MAX-phase niobium germanium carbide (Nb2GeC) by r2SCAN meta-GGA → energy above hull (E_hull) 0.0 meV/atom, E_coh 6.69 eV per atom, Fermi-level density of states 0.33 per eV per atom, γ_bare 3.08 mJ/(mol K²), theoretical density 7.82 g cm⁻³; vs experiment: density 7.7 g/cm³ (theoretical density from lattice parameters)
Y2MnAlC (space group P4/mmm) by r2SCAN meta-GGA → energy above hull (E_hull) 13 meV/atom, E_coh 4.97 eV per atom, Fermi-level density of states 0.39 per eV per atom, γ_bare 4.55 mJ/(mol K²), theoretical density 4.65 g cm⁻³
CrFeW (space group Imma, orthorhombic) by r2SCAN meta-GGA → energy above hull (E_hull) 231 meV/atom, E_coh 5.14 eV per atom, Fermi-level density of states 0.86 per eV per atom, γ_bare 6.06 mJ/(mol K²), theoretical density 12.69 g cm⁻³, formation enthalpy with spin-orbit coupling 0.237 eV per atom
AuPd₅Sr₈ (space group I4̄, tetragonal) by r2SCAN meta-GGA → energy above hull (E_hull) 52 meV/atom, E_coh 3.28 eV per atom, Fermi-level density of states 0.40 per eV per atom, γ_bare 13.2 mJ/(mol K²), theoretical density 5.69 g cm⁻³, formation enthalpy with spin-orbit coupling -0.536 eV per atom
Ca3Au4 (space group R-3) by r2SCAN meta-GGA → energy above hull (E_hull) 2 meV/atom, E_coh 3.67 eV per atom, Fermi-level density of states 0.37 per eV per atom, γ_bare 6.16 mJ/(mol K²), theoretical density 9.29 g cm⁻³, formation enthalpy with spin-orbit coupling -0.813 eV per atom
Al₈W₃ (space group C2/m, monoclinic) by r2SCAN meta-GGA → energy above hull (E_hull) 0.0 meV/atom, E_coh 4.99 eV per atom, Fermi-level density of states 0.06 per eV per atom, γ_bare 1.6 mJ/(mol K²), theoretical density 7.77 g cm⁻³, formation enthalpy with spin-orbit coupling -0.181 eV per atom
AuCaMg₄ (space group Pmma, orthorhombic) by r2SCAN meta-GGA → energy above hull (E_hull) 14 meV/atom, E_coh 2.40 eV per atom, Fermi-level density of states 0.40 per eV per atom, γ_bare 5.70 mJ/(mol K²), theoretical density 3.84 g cm⁻³, formation enthalpy with spin-orbit coupling -0.351 eV per atom
Ir₂PtRh₆ (space group C2/m, monoclinic) by r2SCAN meta-GGA → energy above hull (E_hull) 3 meV/atom, E_coh 5.87 eV per atom, Fermi-level density of states 1.19 per eV per atom, γ_bare 25.29 mJ/(mol K²), theoretical density 15.79 g cm⁻³, formation enthalpy with spin-orbit coupling -0.039 eV per atom
AgSn₂ (space group I4/mcm, tetragonal) by r2SCAN meta-GGA → energy above hull (E_hull) 144 meV/atom, E_coh 2.99 eV per atom, Fermi-level density of states 0.39 per eV per atom, γ_bare 2.76 mJ/(mol K²), theoretical density 8.06 g cm⁻³, formation enthalpy with spin-orbit coupling 0.148 eV per atom
BiHfNi (space group Pmma, orthorhombic) by r2SCAN+rVV10 → energy above hull (E_hull) 0.0 meV/atom, E_coh 5.11 eV per atom, Fermi-level density of states 0.51 per eV per atom, γ_bare 3.60 mJ/(mol K²), theoretical density 11.33 g cm⁻³, formation enthalpy with spin-orbit coupling -0.392 eV per atom
Ca₈PdZn₂ (space group C2/m, monoclinic) by r2SCAN meta-GGA → energy above hull (E_hull) 53 meV/atom, E_coh 2.35 eV per atom, Fermi-level density of states 1.05 per eV per atom, γ_bare 27.2 mJ/(mol K²), theoretical density 2.71 g cm⁻³
AgLa₆Pt₃ (space group P2₁/m, monoclinic) by r2SCAN meta-GGA → energy above hull (E_hull) 57 meV/atom, E_coh 5.16 eV per atom, Fermi-level density of states 1.00 per eV per atom, γ_bare 23.5 mJ/(mol K²), theoretical density 8.01 g cm⁻³, formation enthalpy with spin-orbit coupling -0.794 eV per atom
Au6ZnSn (space group C2/m) by r2SCAN meta-GGA → energy above hull (E_hull) 62 meV/atom, E_coh 3.20 eV per atom, Fermi-level density of states 0.36 per eV per atom, γ_bare 6.80 mJ/(mol K²), theoretical density 15.45 g cm⁻³, formation enthalpy with spin-orbit coupling -0.042 eV per atom
Hf₃Pd₇ (space group C2/m, monoclinic) by r2SCAN meta-GGA → energy above hull (E_hull) 52 meV/atom, E_coh 5.57 eV per atom, Fermi-level density of states 0.49 per eV per atom, γ_bare 11.5 mJ/(mol K²), theoretical density 13.06 g cm⁻³, formation enthalpy with spin-orbit coupling -0.796 eV per atom
Hf4CuSi (space group P4/mcc) by r2SCAN meta-GGA → energy above hull (E_hull) 56 meV/atom, E_coh 6.08 eV per atom, Fermi-level density of states 1.06 per eV per atom, γ_bare 14.94 mJ/(mol K²), theoretical density 12.04 g cm⁻³, formation enthalpy with spin-orbit coupling -0.419 eV per atom
BiGe₂La₆ (space group Immm, orthorhombic) by r2SCAN meta-GGA → energy above hull (E_hull) 94 meV/atom, E_coh 4.47 eV per atom, Fermi-level density of states 0.72 per eV per atom, γ_bare 15.21 mJ/(mol K²), theoretical density 6.87 g cm⁻³, formation enthalpy with spin-orbit coupling -0.724 eV per atom
AuCuTe₄ (space group P2/c, monoclinic) by r2SCAN+rVV10 → energy above hull (E_hull) 0.0 meV/atom, E_coh 3.06 eV per atom, Fermi-level density of states 0.07 per eV per atom, γ_bare 1.02 mJ/(mol K²), theoretical density 7.99 g cm⁻³, formation enthalpy with spin-orbit coupling -0.068 eV per atom; vs experiment: AuCuTe4 (kostovite): density 8.43 g/cm³
AlPtYb (space group Pnma, orthorhombic) by r2SCAN meta-GGA → energy above hull (E_hull) 0.0 meV/atom, E_coh 4.93 eV per atom, Fermi-level density of states 0.93 per eV per atom, γ_bare 6.54 mJ/(mol K²), theoretical density 11.31 g cm⁻³, formation enthalpy with spin-orbit coupling -1.177 eV per atom
Ag₅InSn₂ (space group I4/mmm, tetragonal) by r2SCAN meta-GGA → energy above hull (E_hull) 99 meV/atom, E_coh 2.84 eV per atom, Fermi-level density of states 0.31 per eV per atom, γ_bare 5.76 mJ/(mol K²), theoretical density 9.31 g cm⁻³, formation enthalpy with spin-orbit coupling 0.071 eV per atom
Ir₁₃Si₉Y₄ (space group Pmmn, orthorhombic) by r2SCAN meta-GGA → energy above hull (E_hull) 0.0 meV/atom, E_coh 6.88 eV per atom, Fermi-level density of states 0.35 per eV per atom, γ_bare 21.6 mJ/(mol K²), theoretical density 12.65 g cm⁻³, formation enthalpy with spin-orbit coupling -1.047 eV per atom
Hf4MoPd3 (space group P4/mmm) by r2SCAN meta-GGA → energy above hull (E_hull) 58 meV/atom, E_coh 5.93 eV per atom, Fermi-level density of states 0.84 per eV per atom, γ_bare 15.76 mJ/(mol K²), theoretical density 12.93 g cm⁻³, formation enthalpy with spin-orbit coupling -0.513 eV per atom
Ni₄Pt₄Rh (space group I4/mmm, tetragonal) by r2SCAN meta-GGA → energy above hull (E_hull) 42 meV/atom, E_coh 5.27 eV per atom, Fermi-level density of states 0.94 per eV per atom, γ_bare 19.98 mJ/(mol K²), theoretical density 15.53 g cm⁻³, formation enthalpy with spin-orbit coupling -0.068 eV per atom
S₄Sc₃Y (space group Cmmm, orthorhombic) by r2SCAN meta-GGA → energy above hull (E_hull) 28 meV/atom, E_coh 5.63 eV per atom, Fermi-level density of states 0.50 per eV per atom, γ_bare 9.44 mJ/(mol K²), theoretical density 3.94 g cm⁻³
AlAu₄Ga₃Y₂ (space group P4̄m2, tetragonal) by r2SCAN meta-GGA → energy above hull (E_hull) 1 meV/atom, E_coh 4.11 eV per atom, Fermi-level density of states 0.43 per eV per atom, γ_bare 10.2 mJ/(mol K²), theoretical density 10.22 g cm⁻³, formation enthalpy with spin-orbit coupling -0.730 eV per atom